Simulation summary

Compound; Space group; System; Method; Remark; Result
Cu2NiO3; Pmmn; -; LDA; not the ground state; "DOS within ~0.4 eV of EF 0.582 states/eV per atom; spin polarisation of the electronic states near the Fermi level 1.02 %; maximum spin magnetic moment on a single atom 1.228 Bohr magnetons"
Pt3Al; No. 127; Hf_Al, site fraction 1/8; BLYP; -; DOS within ~0.4 eV of EF 0.565 states/eV per atom
In3Al2GaP6; No. 12; -; r2SCAN; -; DOS within ~0.4 eV of EF 0.428 states/eV per atom
Ta9Re2Si16; No. 5; mid pair; r2SCAN; -; "DOS within ~0.4 eV of EF 0.353 states/eV per atom; pair binding energy (negative = bound) -1.003 eV"
Pd5Sn7; I4mm; -1.5% uniaxial strain along [100]; optB88-vdW; -; DOS within ~0.4 eV of EF 0.388 states/eV per atom
Mg5AgSn4; P4/mmm; neutral H interstitial, 40-atom cell; PBEsol+D3(BJ); -; DOS within ~0.4 eV of EF 0.416 states/eV per atom
BaLa8Ir4; No. 2; neutral V_Ir (site 1 of 2), cell size N_atoms = 26; HSE06; -; DOS within ~0.4 eV of EF 0.846 states/eV per atom
InGaAlTe4; No. 81; P-4 chemical order, 67% hetero-pairs; HSEsol; -; DOS within ~0.4 eV of EF 0.271 states/eV per atom
La2PdPtPAsO2; No. 25; -; HSE06; -; DOS within ~0.4 eV of EF 0.271 states/eV per atom
Ti6Ni7; No. 166; -; PBEsol; -; "DOS within ~0.4 eV of EF 1.121 states/eV per atom; modulus of rigidity (Hill average) 85.75 GPa; aggregate Young's modulus Y (VRH) 222.2 GPa; c11 324.9 GPa; c12 125.1 GPa; c13 105.7 GPa"
Co5Al7; Amm2; +1.5% shear strain between [100] and [010]; HSE06; doubtful: the cells may be in different spin or electronic states, so their differences needn't come from the stated change; "DOS within ~0.4 eV of EF 0.286 states/eV per atom; spin polarisation of the electronic states near the Fermi level -24.67 %; maximum spin magnetic moment on a single atom 1.627 Bohr magnetons"
Ba2AuCu; No. 26; neutral V_Ba (next to 4 Au and 3 Cu), cell size N_atoms = 32; BEEF-vdW; -; DOS within ~0.4 eV of EF 0.675 states/eV per atom